At the DFT-r2SCAN level, Ba2AuSn [P21/m, no. 11] shows a reflectance at a wavelength of 450 nm of 35 %, a reflectance at a wavelength of 550 nm of 44 %, a reflectance at a wavelength of 633 nm of 40 % and a reflectance at a wavelength of 650 nm of 42 %. At the DFT-r2SCAN level, UNpFeIr [F-43m] shows a reflectance at a wavelength of 450 nm of 63 %, a reflectance at a wavelength of 550 nm of 62 %, a reflectance at a wavelength of 633 nm of 63 % and a reflectance at a wavelength of 650 nm of 63 %.